DFT results

We ran r²SCAN on TbRuSi (P4/nmm) and found that its unit cell volume is 115.4 Å³ and its number of formula units Z is 2.
We ran LDA on tantalum monophosphide (I41md) and found that its unit cell volume (Z = 4) is 121.5 Å³.
We ran r2SCAN+SOC on LaZnAl (Imm2) and found that its volume of the conventional unit cell (12 atoms) is 276.1 Å³.
We ran r²SCAN on NaCaInF6 (P3) and found that its unit cell volume is 104.0 Å³ and its number of formula units Z is 1.
We ran HSE06 on YCuSe2 (P3m1) and found that its unit-cell volume is 93.84 Å³ and its number of atoms in the cell is 4.
When SrI3 (P-1) is calculated with r2SCAN+rVV10, the volume of the unit cell (Z = 2) is 341.2 Å³.
When alpha-manganese monoarsenide (P63/mmc) is calculated with r²SCAN, the volume of the conventional unit cell (4 atoms) is 69.44 Å³.
We ran r²SCAN on Rb2PbO3 (Cmc21) and found that its conventional cell volume (Z = 4) is 490.1 Å³ and its volume per atom is 20.42 Å³.
When Sc5SbBi4 (Immm) is calculated with HSE06, the cell volume V is 532.0 Å³ and the number of formula units Z is 2.
When Co2Si3Ge (Pn-3m) is calculated with PBEsol, the conventional cell volume (12 atoms) is 155.3 Å³.
When Mg36Bi12N11 (P4/mmm) is calculated with r²SCAN, the volume of the conventional unit cell is 1032 Å³ and the number of atoms in the cell is 59.
When CaF2-type platinum dialuminide is calculated with r²SCAN, the unit cell volume is 206.1 Å³, the number of formula units Z is 4 and the volume per atom is 17.18 Å³.